Simulation summary

Task: estimate the DFT-r2SCAN result for Cd2(SeO3)F2 (space group Pnma) (at 300 K).
Answer: median free path (heat carriers) 26 nm, median speed (heat carriers) 1.9 km/s and median lifetime (heat carriers) 12 ps

Q: What does DFT-r2SCAN give for Y2BiIrO8 (space group Cmmm) (at 600 K)?
A: The median free path (heat carriers) is 23 nm, the median speed (heat carriers) is 3.2 km/s and the median lifetime (heat carriers) is 6.3 ps.